delafossite AgLuO2 in No. 166, hole carriers
functional: HSE06 + spin-orbit coupling
Seebeck coefficient α for a doping density of 1e+18/cm³ at 300 K: 695 μV/K
Seebeck coefficient α for a doping density of 1e+19/cm³ at 300 K: 497 μV/K
Seebeck coefficient α for a doping density of 1e+20/cm³ at 300 K: 302 μV/K
Seebeck coefficient α for a doping density of 1e+21/cm³ at 300 K: 132 μV/K

K2Si4O9 in P63/m, electrons
functional: r2SCAN + spin-orbit coupling
Seebeck coefficient α for a doping density of 1e+18/cm³ at 300 K: -397 μV/K
Seebeck coefficient α for a doping density of 1e+19/cm³ at 300 K: -206 μV/K
Seebeck coefficient α for a doping density of 1e+20/cm³ at 300 K: -62 μV/K

MgBa2SeO6 in No. 225, hole carriers
functional: HSE06 + spin-orbit coupling
Seebeck coefficient α for a doping density of 1e+18/cm³ at 300 K: 744 μV/K
Seebeck coefficient α for a doping density of 1e+19/cm³ at 300 K: 546 μV/K
Seebeck coefficient α for a doping density of 1e+20/cm³ at 300 K: 350 μV/K
Seebeck coefficient α for a doping density of 1e+21/cm³ at 300 K: 165 μV/K

ScBi3S6 in No. 11, hole carriers
functional: HSE06 + spin-orbit coupling
Seebeck coefficient α for a doping density of 1e+18/cm³ at 300 K: 508 μV/K
Seebeck coefficient α for a doping density of 1e+19/cm³ at 300 K: 312 μV/K
Seebeck coefficient α for a doping density of 1e+20/cm³ at 300 K: 134 μV/K
Seebeck coefficient α for a doping density of 1e+21/cm³ at 300 K: 46 μV/K

ScLiO2 in No. 141, hole carriers
functional: HSE06 + spin-orbit coupling
Seebeck coefficient α for a doping density of 1e+18/cm³ at 300 K: 710 μV/K
Seebeck coefficient α for a doping density of 1e+19/cm³ at 300 K: 512 μV/K
Seebeck coefficient α for a doping density of 1e+20/cm³ at 300 K: 317 μV/K
Seebeck coefficient α for a doping density of 1e+21/cm³ at 300 K: 144 μV/K

ErO2H2Cl in No. 11, hole carriers
functional: r2SCAN + spin-orbit coupling
Seebeck coefficient α for a doping density of 1e+18/cm³ at 300 K: 576 μV/K
Seebeck coefficient α for a doping density of 1e+19/cm³ at 300 K: 379 μV/K
Seebeck coefficient α for a doping density of 1e+20/cm³ at 300 K: 195 μV/K
Seebeck coefficient α for a doping density of 1e+21/cm³ at 300 K: 68 μV/K

RhPSe in No. 198, hole carriers
functional: r2SCAN + spin-orbit coupling
remark: The undoped crystal's own electrons and holes change the coefficient by 10 μV/K or more up to 10¹⁸ per cm³ at 900 K, and the second set's often at heavier doping and lower temperature too. Those values hang on the gap, and on giving electrons and holes the same relaxation time. r2SCAN usually makes a gap too narrow. HSE06 gives these bands a gap of 1.79 eV
Seebeck coefficient α for a doping density of 1e+18/cm³ at 300 K: 578 μV/K
Seebeck coefficient α for a doping density of 1e+19/cm³ at 300 K: 381 μV/K
Seebeck coefficient α for a doping density of 1e+20/cm³ at 300 K: 198 μV/K
Seebeck coefficient α for a doping density of 1e+21/cm³ at 300 K: 60 μV/K

NaCl-type BiTb, hole carriers
functional: r2SCAN + spin-orbit coupling
remark: The undoped crystal's own electrons and holes change the coefficient by 10 μV/K or more up to 10²¹ per cm³ at 300 K, up to 10²¹ at 600 K and up to 10²¹ at 900 K, and the second set's often at heavier doping and lower temperature too. Those values, of which some even have their sign reversed, hang on the overlap, and on giving electrons and holes the same relaxation time. r2SCAN can close a real gap. In the DFT code and without spin-orbit coupling, HSE06 gives these bands no gap
Seebeck coefficient α for a doping density of 1e+18/cm³ at 300 K: -7 μV/K
Seebeck coefficient α for a doping density of 1e+19/cm³ at 300 K: -7 μV/K
Seebeck coefficient α for a doping density of 1e+20/cm³ at 300 K: -6 μV/K
Seebeck coefficient α for a doping density of 1e+21/cm³ at 300 K: 0 μV/K